First-principles data

* orthorhombic Li₂CrO₃ (space group No. 40): r2SCAN+U volume of the unit cell (48 atoms) 474.7 Å³